crystal  space group  method  result
FeVF8  C2/m  r²SCAN+rVV10  density 2.99 g/cm³; energy above the convex hull of competing phases 16 meV atom⁻¹; cohesive energy 4.51 eV atom⁻¹
BiTiS2  P63/mmc  r2SCAN meta-GGA  bulk modulus B 74 GPa